Crystal, Symmetry, Theory, Remark, Result
MnSiN2, Pmc2_1, r²SCAN, -, volume of the unit cell (Z = 2) 84.56 Å³
IrSeSO8, Cm, r2SCAN+D3(BJ), -, volume of the unit cell (22 atoms) 295.9 Å³
Mg5Se2Te3, I-4m2, MACE-MPA-0 (machine-learned potential), -, volume of the unit cell 623.7 Å³; number of formula units Z 2
Cu3ZnSn2O6, P4mm, rev-vdW-DF2, -, volume of the unit cell (12 atoms) 175.1 Å³
TiMo5Ge2, P-4m2, MS-B86bl, -, volume of the unit cell 120.0 Å³; number of atoms in the cell 8
Sc2AlN3, Immm, GGA-PBEsol, -, volume of the unit cell (Z = 2) 123.5 Å³
AlB3N4, Pmm2, GFN1-xTB (tight binding), doubtful: it relaxed to a cell whose proportions differ from the given one's by over 8%, volume of the unit cell (8 atoms) 92.12 Å³; volume per atom 11.52 Å³
CdHg4S4Te, R3m, GGA-PBEsol, -, volume of the unit cell (hexagonal axes) 826.1 Å³; number of atoms in the cell 30
Rh5PdGa4, P4/mmm, r²SCAN, -, volume of the unit cell 137.7 Å³; number of atoms in the cell 10
CsTlBr3, Fm-3m, vdW-DF2, -, volume of the unit cell (Z = 8) 1770 Å³; volume per atom 44.25 Å³
Pt4Ni5, C2/m, r²SCAN, -, volume of the unit cell (Z = 2) 232.4 Å³; volume per atom 12.91 Å³
Ba(AsF6)(BF4), Pnma, r²SCAN, -, volume of the unit cell 797.7 Å³; number of formula units Z 4
Cd2Hg2SSe3, P3m1, r2SCAN+D3(BJ), -, volume of the unit cell 222.9 Å³; number of formula units Z 1
In2Te, P-3m1, r²SCAN, -, volume of the unit cell 93.45 Å³; number of formula units Z 1
TaPt6Sn, P4/mmm, HSE12s+SOC, -, volume of the unit cell 126.3 Å³; number of formula units Z 1
PtTe2, Fd-3m, r²SCAN, -, volume of the unit cell (48 atoms) 1419 Å³; volume per atom 29.56 Å³
Na2ZrSeS2, C2/m, r²SCAN, -, volume of the unit cell (Z = 4) 531.4 Å³; volume per atom 22.14 Å³
ZrReS4, P-6m2, PBE+D3(BJ), -, volume of the unit cell (Z = 1) 116.3 Å³
Mg3SnSe2Te2, R3m, GGA-PBEsol, -, "volume of the unit cell (hexagonal axes, Z = 3) 588.4 Å³; volume per atom 24.52 Å³"
ordered SnSe0.8Te0.2, R-3m, HISS, -, volume of the unit cell (hexagonal axes) 839.5 Å³; number of atoms in the cell 30
NiAuAg4, P4/mmm, PET-OMat-S (machine-learned potential), -, volume of the unit cell (Z = 1) 117.8 Å³
Zr2NiAu3, P4mm, r²SCAN, -, volume of the unit cell 106.0 Å³; number of atoms in the cell 6
V3Pd2, I4/mmm, BEEF-vdW, -, volume of the unit cell 143.6 Å³; number of atoms in the cell 10
Ni4SiGe3, Pm, DFT-LDA, -, volume of the unit cell 100.2 Å³; number of formula units Z 1; volume per atom 12.53 Å³